First-principles data

Within r2SCAN+U, VMnO3-I (absolute temperature 600 K) is found to have a frequency at which the normalised accumulated lattice thermal conductivity reaches 50% of 82 1/cm and a frequency at which the normalised accumulated lattice thermal conductivity reaches 90% of 266 1/cm.
Within r2SCAN, BeAg2SiS4 (I-4, #82) (absolute temperature 300 K) is found to have a frequency at which the normalised accumulated lattice thermal conductivity reaches 50% of 41 1/cm and a frequency at which the normalised accumulated lattice thermal conductivity reaches 90% of 227 1/cm.
Within r2SCAN, the gadolinium vanadium oxide GdVO4 (P4/nbm, #125) (absolute temperature 600 K) is found to have a frequency at which the normalised accumulated lattice thermal conductivity reaches 50% of 78 1/cm and a frequency at which the normalised accumulated lattice thermal conductivity reaches 90% of 404 1/cm.
Within r2SCAN+U, InFeTeO6 (P42nm, #102) (absolute temperature 600 K) is found to have a frequency at which the normalised accumulated lattice thermal conductivity reaches 50% of 75 1/cm and a frequency at which the normalised accumulated lattice thermal conductivity reaches 90% of 183 1/cm.
Within r2SCAN+U, 4H-MnBaO3 (P63/mmc, #194) (absolute temperature 600 K) is found to have a frequency at which the normalised accumulated lattice thermal conductivity reaches 50% of 68 1/cm and a frequency at which the normalised accumulated lattice thermal conductivity reaches 90% of 278 1/cm.
Within r2SCAN+rVV10, ordered Hg0.5Zn0.5Te (Pmn21, #31) (absolute temperature 300 K) is found to have a frequency at which the normalised accumulated lattice thermal conductivity reaches 50% of 18 1/cm and a frequency at which the normalised accumulated lattice thermal conductivity reaches 90% of 76 1/cm.
In2TeS2 (I41md, #109) (absolute temperature 600 K) was studied in r2SCAN+rVV10, where its frequency at which the normalised accumulated lattice thermal conductivity reaches 50% equals 21 1/cm and its frequency at which the normalised accumulated lattice thermal conductivity reaches 90% equals 120 1/cm.
Co2AlO4 (Imma) (at 300 K) was studied in r2SCAN+U, where its frequency at which the normalised accumulated lattice thermal conductivity reaches 50% equals 107 1/cm and its frequency at which the normalised accumulated lattice thermal conductivity reaches 90% equals 277 1/cm.
Cr4SiSe8 (F-43m, #216) (absolute temperature 300 K) was studied in r2SCAN, where its frequency at which the normalised accumulated lattice thermal conductivity reaches 50% equals 39 1/cm and its frequency at which the normalised accumulated lattice thermal conductivity reaches 90% equals 74 1/cm.